Computed values

With r2SCAN+U, we obtain for K2CoVF6 (Fm-3m) a unit cell volume (40 atoms) of 551.6 Å³.

With r²SCAN, we obtain for BaRhCoP2 (I-4m2) a unit cell volume of 187.6 Å³, a number of formula units Z of 2 and a volume per atom of 18.76 Å³.

With AM05, we obtain for MgZn3TeSe3 (Pm) a volume of the unit cell of 199.7 Å³ and a number of formula units Z of 1.

With r2SCAN+rVV10, we obtain for NiRuAl2 (I-4m2) a conventional cell volume of 102.1 Å³, a number of atoms in the cell of 8 and a volume per atom of 12.76 Å³.

Calculations on AgCuNiSn (Ama2) with r2SCAN+rVV10 yield a unit cell volume of 237.2 Å³, a number of formula units Z of 4 and a volume per atom of 14.82 Å³.

Calculations on Nb3S5 (P1) with r²SCAN yield a conventional cell volume (Z = 2) of 293.9 Å³.

With r²SCAN, we obtain for HgPbO3 (R32) a unit cell volume (hexagonal axes, Z = 6) of 439.5 Å³.

Calculations on Ba3O(OH)4 (R-3m) with vdW-DF-cx yield a unit cell volume (hexagonal axes) of 568.4 Å³, a number of formula units Z of 3 and a volume per atom of 15.79 Å³.

With r²SCAN, we obtain for Ti2VCoZnSi (P21/m) a cell volume of 165.1 Å³, a number of atoms in the cell of 12 and a volume per atom of 13.76 Å³.

With r²SCAN, we obtain for BaMgPd2Zn2 (P-3m1) a conventional cell volume (Z = 1) of 129.0 Å³ and a volume per atom of 21.50 Å³.

Calculations on Cd2SSe (I4_1/amd) with r²SCAN yield a unit cell volume (16 atoms) of 346.1 Å³ and a volume per atom of 21.63 Å³.

With r²SCAN, we obtain for MgBi2N (P6_3/mmc) a cell volume V (8 atoms) of 176.0 Å³.

With r²SCAN, we obtain for Lu4Se3S3 (Pmc2_1) a conventional cell volume of 440.6 Å³, a number of formula units Z of 2 and a volume per atom of 22.03 Å³.

Calculations on Ti7FeN2 (Fm-3m) with AM05 (remark: not the ground state) yield a unit cell volume of 541.7 Å³ and a number of atoms in the cell of 40.

Calculations on Y2W3Ge4 (Pnma) with r²SCAN yield a volume of the unit cell (Z = 4) of 635.0 Å³.

With r2SCAN+rVV10, we obtain for BaCaCl4 (P2_1/c) a conventional cell volume (24 atoms) of 619.9 Å³.

Calculations on BaAl2AgGe (I4mm) with PET-MAD-S 1.6 (machine-learned potential) yield a unit cell volume of 227.5 Å³ and a number of atoms in the cell of 10.

Calculations on Ca2NbO4 (Pbam) with r²SCAN yield a cell volume (14 atoms) of 179.9 Å³.

With PET-MAD-S 1.6 (machine-learned potential), we obtain for GeSnSTe (R3m) a cell volume (hexagonal axes) of 328.4 Å³ and a number of formula units Z of 3.

With r2SCAN+D3(BJ), we obtain for Al2Ga3N3O3 (Pmm2) a conventional cell volume of 129.4 Å³, a number of formula units Z of 1 and a volume per atom of 11.77 Å³.

With PET-OMAD-S (machine-learned potential), we obtain for Cd3In2 (P-3m1) a cell volume (5 atoms) of 124.3 Å³.

With rVV10, we obtain for InB2N2P (P3m1) a unit cell volume (Z = 2) of 153.5 Å³ and a volume per atom of 12.79 Å³.

Calculations on MgHgSeTe (Pmm2) with PET-OMat-S (machine-learned potential) yield a volume of the unit cell of 128.4 Å³ and a number of formula units Z of 1.

With EAM (force field), we obtain for Ti2CuPt2 (Fmm2) a volume of the unit cell (20 atoms) of 300.8 Å³.

Calculations on ScOsB2 (Pnma) with r2SCAN+rVV10 yield a unit-cell volume of 179.2 Å³ and a number of atoms in the cell of 16.

Calculations on Eu4PtPd (C2/m) with HSE06 yield a volume of the conventional unit cell of 455.2 Å³ and a number of atoms in the cell of 12.

Calculations on Li2BiNbO6 (R-3) with MACE-MPA-0 (machine-learned potential) yield a unit cell volume (hexagonal axes) of 357.0 Å³, a number of formula units Z of 3 and a volume per atom of 11.90 Å³.

With LDA, we obtain for Bi (elemental bismuth) (Fm-3m) a unit cell volume of 120.0 Å³ and a number of atoms in the cell of 4.

With r²SCAN, we obtain for Nb2O3 (diniobium trioxide) (C2/c) a unit cell volume (20 atoms) of 226.0 Å³ and a volume per atom of 11.30 Å³.

With GGA-PBEsol, we obtain for Au5ZnSb (P4/mmm) a unit-cell volume of 131.0 Å³ and a number of atoms in the cell of 7.

Calculations on Sr3ZnNb2O9 (strontium zinc niobate) (P-3m1) with r2SCAN+rVV10 yield a unit-cell volume (Z = 1) of 192.4 Å³.

With r²SCAN, we obtain for Tl2CuAuI6 (I4/mmm) a cell volume of 753.9 Å³, a number of atoms in the cell of 20 and a volume per atom of 37.70 Å³.